Computed values

Formula  Space group  Method  Remark  Result
monoclinic NaMnO2 (sodium manganese(III) oxide)  P2/c, No. 13  PET-OMat-S (machine-learned potential)  -  unit cell volume (8 atoms) 91.00 Å³
hexagonal BaNi3Ag2  P6/mmm, No. 191  r2SCAN  -  volume of the unit cell 106.9 Å³; number of formula units Z 1
tetragonal LaInPb  I41md, No. 109  PBE  -  cell volume V 391.3 Å³; number of formula units Z 4
cubic MgZr6Ga  Fm-3m, No. 225  r2SCAN  -  unit-cell volume (32 atoms) 685.1 Å³; volume per atom 21.41 Å³
rhombohedral SnZn4Se2Te3  R3m, No. 160  r2SCAN  doubtful: it relaxed to a cell whose proportions differ from the given one's by over 8%  unit-cell volume (hexagonal axes) 881.3 Å³; number of atoms in the cell 30
Ga4PN3  P-43m  PBEsol  -  unit-cell volume (Z = 1) 106.6 Å³
orthorhombic Rb4Al5In  Imm2, No. 44  PBEsol  -  volume of the unit cell 646.8 Å³; number of atoms in the cell 20
trigonal Cd2MgSeTe2  P3m1, No. 156  PBEsol  -  cell volume (12 atoms) 377.0 Å³